Calculated properties

Fe5ZnAl2 (I4/mmm) / r2SCAN + spin-orbit coupling / magnetic hardness parameter κ: 0.51 / upper bound on (BH)_max: 394 kJ/m³ / net spin magnetization: 1.41 T